r2SCAN + SOC gives free carriers (electrons) in TlSe-type TlS (remark: The undoped crystal's own electrons and holes change the coefficient by 10 μV/K or more up to 10¹⁸ per cm³ at 600 K and up to 10¹⁹ at 900 K, and the second set's often at heavier doping and lower temperature too. Those values hang on the gap, and on giving electrons and holes the same relaxation time. r2SCAN usually makes a gap too narrow. HSE06 gives these bands a gap of 1.04 eV) a peak thermoelectric power factor per relaxation time at room temperature for a thermopower magnitude of 100 μV/K or more of 9.8 ×10¹⁰ W/(m K² s) and a peak thermoelectric power factor per relaxation time at 600 K for a thermopower magnitude of 100 μV/K or more of 32 ×10¹⁰ W/(m K² s).
HSE06 + SOC gives free carriers (electrons) in Cu2HgSnSe2S2 in C2, No. 5 a peak thermoelectric power factor per relaxation time at 900 K for a thermopower magnitude of 100 μV/K or more of 5.9 ×10¹⁰ W/(m K² s).
HSE06 + SOC gives mobile holes (h⁺) in BiGa2BO6 in C2/c, No. 15 a highest power factor normalised by the relaxation time at room temperature of 8.8 ×10¹⁰ W/(m K² s), a highest power factor normalised by the relaxation time at 600 K of 16 ×10¹⁰ W/(m K² s) and a highest power factor normalised by the relaxation time at 900 K of 19 ×10¹⁰ W/(m K² s).
r2SCAN + SOC gives mobile holes (h⁺) in Ba3Si2B6O16 in P-1, No. 2 (remark: The holes are so heavy that they may hop rather than move in bands, which the calculation assumes) a highest power factor normalised by the relaxation time at room temperature of 6.3 ×10¹⁰ W/(m K² s), a highest power factor normalised by the relaxation time at 600 K of 7.0 ×10¹⁰ W/(m K² s) and a highest power factor normalised by the relaxation time at 900 K of 6.2 ×10¹⁰ W/(m K² s).
r2SCAN + SOC predicts that mobile holes (h⁺) in cubic antiperovskite Rb3OBr (remark: The undoped crystal's own electrons and holes change the coefficient by 10 μV/K or more up to 10¹⁸ per cm³ at 600 K and up to 10¹⁹ at 900 K, and the second set's often at heavier doping and lower temperature too. Those values, of which some even have their sign reversed, hang on the gap, and on giving electrons and holes the same relaxation time. r2SCAN usually makes a gap too narrow. HSE06 gives these bands a gap of 1.61 eV) has a highest power factor normalised by the relaxation time at room temperature of 46 ×10¹⁰ W/(m K² s), a highest power factor normalised by the relaxation time at 600 K of 89 ×10¹⁰ W/(m K² s) and a highest power factor normalised by the relaxation time at 900 K of 110 ×10¹⁰ W/(m K² s).
HSE06 + SOC gives electrons in MgNb2O6 in C2/m a highest power factor normalised by the relaxation time at room temperature of 37 ×10¹⁰ W/(m K² s), a highest power factor normalised by the relaxation time at 600 K of 58 ×10¹⁰ W/(m K² s) and a highest power factor normalised by the relaxation time at 900 K of 62 ×10¹⁰ W/(m K² s).
r2SCAN + SOC gives electrons in TiTa(PO4)3 in R3c (remark: The electrons are so heavy that they may hop rather than move in bands, which the calculation assumes) a highest power factor normalised by the relaxation time at room temperature of 7.3 ×10¹⁰ W/(m K² s), a highest power factor normalised by the relaxation time at 600 K of 6.3 ×10¹⁰ W/(m K² s) and a highest power factor normalised by the relaxation time at 900 K of 5.4 ×10¹⁰ W/(m K² s).
HSE06 + SOC predicts that mobile holes (h⁺) in C12H6N4O2Zn in Pc, No. 7 has a highest power factor normalised by the relaxation time at room temperature of 5.4 ×10¹⁰ W/(m K² s), a highest power factor normalised by the relaxation time at 600 K of 10 ×10¹⁰ W/(m K² s) and a highest power factor normalised by the relaxation time at 900 K of 14 ×10¹⁰ W/(m K² s).
r2SCAN + SOC predicts that mobile holes (h⁺) in Ba6Mg7H26 in Immm, No. 71 has a highest power factor normalised by the relaxation time at room temperature of 8.5 ×10¹⁰ W/(m K² s), a highest power factor normalised by the relaxation time at 600 K of 12 ×10¹⁰ W/(m K² s) and a highest power factor normalised by the relaxation time at 900 K of 13 ×10¹⁰ W/(m K² s).
r2SCAN + SOC predicts that mobile holes (h⁺) in Ga2Te3 in I41md, No. 109 (remark: The undoped crystal's own electrons and holes change the coefficient by 10 μV/K or more up to 10¹⁸ per cm³ at 900 K, and the second set's often at heavier doping and lower temperature too. Those values hang on the gap, and on giving electrons and holes the same relaxation time. r2SCAN usually makes a gap too narrow. HSE06 gives these bands a gap of 1.41 eV) has a peak thermoelectric power factor per relaxation time at room temperature for a thermopower magnitude of 100 μV/K or more of 2.7 ×10¹⁰ W/(m K² s) and a peak thermoelectric power factor per relaxation time at 600 K for a thermopower magnitude of 100 μV/K or more of 14 ×10¹⁰ W/(m K² s).
r2SCAN + SOC gives free carriers (electrons) in AgAlTeSe in Cc, No. 9 a highest power factor normalised by the relaxation time at room temperature of 1.5 ×10¹⁰ W/(m K² s), a highest power factor normalised by the relaxation time at 600 K of 4.2 ×10¹⁰ W/(m K² s) and a highest power factor normalised by the relaxation time at 900 K of 7.7 ×10¹⁰ W/(m K² s).
r2SCAN + SOC gives mobile holes (h⁺) in defect chalcopyrite MgGa2Se4 a highest power factor normalised by the relaxation time at room temperature of 11 ×10¹⁰ W/(m K² s), a highest power factor normalised by the relaxation time at 600 K of 29 ×10¹⁰ W/(m K² s) and a highest power factor normalised by the relaxation time at 900 K of 43 ×10¹⁰ W/(m K² s).
r2SCAN + SOC gives mobile holes (h⁺) in AuAlS2 in R-3m, No. 166 a peak thermoelectric power factor per relaxation time at room temperature for a thermopower magnitude of 100 μV/K or more of 29 ×10¹⁰ W/(m K² s).
HSE06 + SOC gives free carriers (electrons) in Rb2AgAsS4 in P-1, No. 2 a highest power factor normalised by the relaxation time at room temperature of 4.1 ×10¹⁰ W/(m K² s), a highest power factor normalised by the relaxation time at 600 K of 12 ×10¹⁰ W/(m K² s) and a highest power factor normalised by the relaxation time at 900 K of 21 ×10¹⁰ W/(m K² s).
r2SCAN + SOC predicts that free carriers (electrons) in CdZn3Se4 in Amm2, No. 38 has a highest power factor normalised by the relaxation time at room temperature of 1.4 ×10¹⁰ W/(m K² s), a highest power factor normalised by the relaxation time at 600 K of 3.8 ×10¹⁰ W/(m K² s) and a highest power factor normalised by the relaxation time at 900 K of 6.8 ×10¹⁰ W/(m K² s).
HSE06 + SOC predicts that mobile holes (h⁺) in Li6O(PO4)Br in F-43m, No. 216 (remark: The holes are so heavy that they may hop rather than move in bands, which the calculation assumes) has a highest power factor normalised by the relaxation time at room temperature of 6.0 ×10¹⁰ W/(m K² s), a highest power factor normalised by the relaxation time at 600 K of 5.2 ×10¹⁰ W/(m K² s) and a highest power factor normalised by the relaxation time at 900 K of 5.1 ×10¹⁰ W/(m K² s).
HSE06 + SOC gives mobile holes (h⁺) in rankinite (Ca3Si2O7) a highest power factor normalised by the relaxation time at room temperature of 6.4 ×10¹⁰ W/(m K² s) and a highest power factor normalised by the relaxation time at 600 K of 8.0 ×10¹⁰ W/(m K² s).
r2SCAN + SOC predicts that mobile holes (h⁺) in Ag2SeO3 in P21/c, No. 14 has a highest power factor normalised by the relaxation time at room temperature of 14 ×10¹⁰ W/(m K² s), a highest power factor normalised by the relaxation time at 600 K of 24 ×10¹⁰ W/(m K² s) and a highest power factor normalised by the relaxation time at 900 K of 29 ×10¹⁰ W/(m K² s).
r2SCAN + SOC gives holes in Lu2Si2O7 in P43212 (remark: The holes are so heavy that they may hop rather than move in bands, which the calculation assumes) a highest power factor normalised by the relaxation time at room temperature of 10 ×10¹⁰ W/(m K² s), a highest power factor normalised by the relaxation time at 600 K of 10 ×10¹⁰ W/(m K² s) and a highest power factor normalised by the relaxation time at 900 K of 8.8 ×10¹⁰ W/(m K² s).
HSE06 + SOC predicts that electrons in CaYCuSeS2 in Cmcm has a highest power factor normalised by the relaxation time at room temperature of 4.7 ×10¹⁰ W/(m K² s), a highest power factor normalised by the relaxation time at 600 K of 13 ×10¹⁰ W/(m K² s) and a highest power factor normalised by the relaxation time at 900 K of 23 ×10¹⁰ W/(m K² s).
HSE06 + SOC gives free carriers (electrons) in Sr2IrNbO6 in C2/m, No. 12 a highest power factor normalised by the relaxation time at room temperature of 22 ×10¹⁰ W/(m K² s), a highest power factor normalised by the relaxation time at 600 K of 42 ×10¹⁰ W/(m K² s) and a highest power factor normalised by the relaxation time at 900 K of 54 ×10¹⁰ W/(m K² s).
r2SCAN + SOC gives electrons in PO2F in P212121 a highest power factor normalised by the relaxation time at room temperature of 3.2 ×10¹⁰ W/(m K² s), a highest power factor normalised by the relaxation time at 600 K of 8.8 ×10¹⁰ W/(m K² s) and a highest power factor normalised by the relaxation time at 900 K of 16 ×10¹⁰ W/(m K² s).
r2SCAN + SOC gives free carriers (electrons) in Hf3SiO8 in P-43m, No. 215 a highest power factor normalised by the relaxation time at room temperature of 11 ×10¹⁰ W/(m K² s), a highest power factor normalised by the relaxation time at 600 K of 26 ×10¹⁰ W/(m K² s) and a highest power factor normalised by the relaxation time at 900 K of 33 ×10¹⁰ W/(m K² s).
r2SCAN + SOC predicts that mobile holes (h⁺) in HfBe5 in P6/mmm, No. 191 (remark: The undoped crystal's own electrons and holes change the coefficient by 10 μV/K or more up to 10²¹ per cm³ at 300 K, up to 10²¹ at 600 K and up to 10²¹ at 900 K, and the second set's often at heavier doping and lower temperature too. Those values hang on the overlap, and on giving electrons and holes the same relaxation time. HSE06 gives these bands no gap) has a highest power factor normalised by the relaxation time at room temperature of 3.2 ×10¹⁰ W/(m K² s), a highest power factor normalised by the relaxation time at 600 K of 8.9 ×10¹⁰ W/(m K² s) and a highest power factor normalised by the relaxation time at 900 K of 13 ×10¹⁰ W/(m K² s).
HSE06 + SOC predicts that holes in Sr3Pt2O6 in C2/c (remark: The holes are so heavy that they may hop rather than move in bands, which the calculation assumes) has a highest power factor normalised by the relaxation time at room temperature of 5.8 ×10¹⁰ W/(m K² s), a highest power factor normalised by the relaxation time at 600 K of 6.5 ×10¹⁰ W/(m K² s) and a highest power factor normalised by the relaxation time at 900 K of 7.4 ×10¹⁰ W/(m K² s).
HSE06 + SOC predicts that free carriers (electrons) in Sr2MgAsP in Cmc21, No. 36 has a highest power factor normalised by the relaxation time at room temperature of 4.6 ×10¹⁰ W/(m K² s), a highest power factor normalised by the relaxation time at 600 K of 16 ×10¹⁰ W/(m K² s) and a highest power factor normalised by the relaxation time at 900 K of 31 ×10¹⁰ W/(m K² s).
HSE06 + SOC predicts that free carriers (electrons) in Li5Pt2H9 in I4/mcm, No. 140 has a highest power factor normalised by the relaxation time at room temperature of 2.9 ×10¹⁰ W/(m K² s), a highest power factor normalised by the relaxation time at 600 K of 8.1 ×10¹⁰ W/(m K² s) and a highest power factor normalised by the relaxation time at 900 K of 15 ×10¹⁰ W/(m K² s).
r2SCAN + SOC predicts that free carriers (electrons) in KCN in Pmmn, No. 59 has a highest power factor normalised by the relaxation time at room temperature of 8.1 ×10¹⁰ W/(m K² s), a highest power factor normalised by the relaxation time at 600 K of 25 ×10¹⁰ W/(m K² s) and a highest power factor normalised by the relaxation time at 900 K of 43 ×10¹⁰ W/(m K² s).
r2SCAN + SOC predicts that holes in Ca3Te2S in P-3m1 has a highest power factor normalised by the relaxation time at room temperature of 2.8 ×10¹⁰ W/(m K² s), a highest power factor normalised by the relaxation time at 600 K of 7.2 ×10¹⁰ W/(m K² s) and a highest power factor normalised by the relaxation time at 900 K of 13 ×10¹⁰ W/(m K² s).
r2SCAN + SOC predicts that holes in Ca2TiO4 in Pnma has a highest power factor normalised by the relaxation time at room temperature of 8.9 ×10¹⁰ W/(m K² s), a highest power factor normalised by the relaxation time at 600 K of 12 ×10¹⁰ W/(m K² s) and a highest power factor normalised by the relaxation time at 900 K of 14 ×10¹⁰ W/(m K² s).
r2SCAN + SOC gives free carriers (electrons) in C10H18O4Pb in P-1, No. 2 (remark: The electrons are so heavy that they may hop rather than move in bands, which the calculation assumes) a highest power factor normalised by the relaxation time at room temperature of 3.3 ×10¹⁰ W/(m K² s), a highest power factor normalised by the relaxation time at 600 K of 4.2 ×10¹⁰ W/(m K² s) and a highest power factor normalised by the relaxation time at 900 K of 4.5 ×10¹⁰ W/(m K² s).
r2SCAN + SOC gives free carriers (electrons) in MgS in R3m, No. 160 a peak thermoelectric power factor per relaxation time at 900 K for a thermopower magnitude of 100 μV/K or more of 11 ×10¹⁰ W/(m K² s).